DFT results

PdGa/ZnO(0001) Schottky junction | r2SCAN with HSE06 band edges (remark: this method failed its lab check) | Ec − EF at the interface: 0.42 eV | EF − Ev at the interface: 2.08 eV
film of hexagonal La(0001) on Ba2MgWO6(111) | r2SCAN+rVV10 with HSE06 band edges (remark: this method failed a lab check: a barrier's change between two metals on one substrate) | Ec − EF at the interface: 0.205 eV | EF − Ev at the interface: 4.08 eV
film of Os(10-11) on hexagonal GaN(10-10) | r2SCAN+rVV10 with HSE06 band edges (remark: this method failed a lab check: a barrier's change between two metals on one substrate) | Ec − EF at the interface: 1.18 eV | EF − Ev at the interface: 2.02 eV
C2/m Ni3Sn4(100) on R-3c Ga2O3(01-12) | r2SCAN+rVV10 with HSE06 band edges (remark: this method failed a lab check: a barrier's change between two metals on one substrate) | Ec − EF at the interface: 1.03 eV | EF − Ev at the interface: 3.60 eV
film of TiRu(110) on La2Zr2O7(110) | r2SCAN+rVV10 with HSE06 band edges (remark: this method failed a lab check: a barrier's change between two metals on one substrate) | Ec − EF at the interface: 1.50 eV | EF − Ev at the interface: 4.05 eV
CuPd(110) on BaSO4(001) (baryte structure) | r2SCAN+rVV10 with HSE06 band edges | Ec − EF at the interface: 4.30 eV
1L MoSSe (Se side down) supported on Mo(111) | r2SCAN+rVV10 with HSE06 band edges (remark: this method failed a lab check: a barrier's change between two contacts, against spectra) | Ec − EF at the interface: 0.747 eV | EF − Ev at the interface: 1.20 eV
film of W(110) on MgSiN2(010) | r2SCAN+rVV10 with HSE06 band edges | Ec − EF at the interface: 2.82 eV